Within CHGNet 0.3.0 (machine-learned potential), Cu2GeS3 (space group Imm2) (+2.4% uniaxial strain along [001], other dimensions held) is found to have a lowest optical phonon at the zone centre (negative if imaginary) of 42.60 cm⁻¹. PdPt8 (space group I4/mmm) was studied in EAM (force field), where its lowest optical phonon at the zone centre (negative if imaginary) equals 83.60 cm⁻¹. Br8SnZr (space group P2) was studied in rVV10, where its lowest optical phonon at the zone centre (negative if imaginary) equals 32.06 cm⁻¹. Within DFT (PBEsol), Au2BiGe2Sb (space group Pm) is found to have a lowest optical phonon at the zone centre (negative if imaginary) of 38.77 cm⁻¹. AsAuPb (space group P3m1) was studied in DFT (PBEsol), where its lowest optical phonon at the zone centre (negative if imaginary) equals 46.90 cm⁻¹. Within MACE-MPA-0 (machine-learned potential), ClMgO6Tl (space group P312) is found to have a lowest optical phonon at the zone centre (negative if imaginary) of 75.01 cm⁻¹. CsKS2 (space group Imm2) was studied in DFT (PBEsol), where its lowest optical phonon at the zone centre (negative if imaginary) equals 73.70 cm⁻¹, its mean electronic relative permittivity equals 3.100 and its long-wavelength refractive index (mean over directions) equals 1.761. Within r2SCAN meta-GGA, Cu2NiSr (space group R3m) is found to have a lowest optical phonon at the zone centre (negative if imaginary) of 62.28 cm⁻¹. AuPt5 (space group P4/mmm) was studied in DFT (PBEsol), where its lowest optical phonon at the zone centre (negative if imaginary) equals 47.18 cm⁻¹. Within r2SCAN meta-GGA, BrClHNa (space group Cm) is found to have a lowest optical phonon at the zone centre (negative if imaginary) of 72.30 cm⁻¹, a mean electronic relative permittivity of 2.439 and a long-wavelength refractive index (mean over directions) of 1.562. Sn2ClF5 (space group I4mm) (on the lattice of Pb2ClF5) was studied in SevenNet-0 (machine-learned potential), where its lowest optical phonon at the zone centre (negative if imaginary) equals -33.98 cm⁻¹. SrMgZn2F8 (space group Cmmm) (+2.4% biaxial strain in the (001) plane, other dimensions held) was studied in DFT (PBEsol), where its lowest optical phonon at the zone centre (negative if imaginary) equals 61.52 cm⁻¹, its mean electronic relative permittivity equals 2.308 and its long-wavelength refractive index (mean over directions) equals 1.519.